## NaCaAsO4 [Pnma], at 300 K
DFT (r2SCAN) results
phonon thermal conductivity (κ_ph): 3.7 W/(m K)
lattice thermal conductivity without isotope scattering: 3.7 W/(m K)
lattice thermal conductivity at a crystallite size of 100 nm: 2.8 W/(m K)
thermal diffusivity of the lattice: 1.7 mm²/s
constant-volume volumetric heat capacity ρc_v: 2.23 MJ/(m³ K)
heat-capacity-weighted anharmonic phonon linewidth as a percentage of frequency: 2.6